First-principles data

At the r²SCAN level, La<sub>5</sub>ScIn<sub>2</sub>N<sub>2</sub> [I4/mmm] shows a unit cell volume of 511.0 Å³ and a number of formula units Z of 2. At the r²SCAN+D3(BJ) level, La4SeS3At4 [Cm] shows a unit cell volume of 890.9 Å³ and a number of formula units Z of 2. At the MS2 level, anatase TiO2 [I41/amd] shows a unit cell volume of 137.0 Å³ and a number of formula units Z of 4. At the LDA level, LiNa<sub>5</sub>S<sub>6</sub> [Amm2] shows a unit cell volume (24 atoms) of 478.0 Å³ and a volume per atom of 19.91 Å³. According to r²SCAN, NiB<sub>8</sub> [R-3m] has a unit cell volume (hexagonal axes, Z = 3) of 186.0 Å³. At the r²SCAN level, Sc2MgPt2 [P4/mbm] shows a unit cell volume of 190.4 Å³ and a number of atoms in the cell of 10. At the vdW-DF-C09 level, ScNi2Si2 [I4/mmm] shows a unit cell volume of 137.2 Å³ and a number of formula units Z of 2. At the PBE level, W<sub>2</sub>Pt<sub>3</sub>Au<sub>3</sub> [P4mm] shows a unit cell volume (8 atoms) of 132.5 Å³. At the PBEsol level, BaCa<sub>2</sub>MgSn<sub>2</sub>O<sub>8</sub> [P-3] shows a unit cell volume (14 atoms) of 201.9 Å³. At the PBEsol level, ScPbIO<sub>6</sub> [P312] shows a unit cell volume (Z = 1) of 130.9 Å³. At the PBE level, BaAg<sub>5</sub> [P6/mmm] shows a unit cell volume (6 atoms) of 140.3 Å³ and a volume per atom of 23.38 Å³. At the r²SCAN+rVV10 level, K2CeCl8 (potassium cerium chloride) [C2/m] shows a unit cell volume (Z = 2) of 724.2 Å³ and a volume per atom of 32.92 Å³. According to PET-OMAD-S (machine-learned potential), Sc<sub>5</sub>In<sub>4</sub>Ge [P4/mmm] has a unit cell volume of 208.1 Å³, a number of atoms in the cell of 10 and a volume per atom of 20.81 Å³. At the r²SCAN+rVV10 level, InClF2 [Imma] shows a unit cell volume (Z = 4) of 268.8 Å³. According to HISS, TaNbV<sub>3</sub>Al [R3m] has a unit cell volume (hexagonal axes, 18 atoms) of 267.9 Å³. According to r²SCAN, PtSbPo [P2<sub>1</sub>3] has a unit cell volume of 303.1 Å³ and a number of atoms in the cell of 12.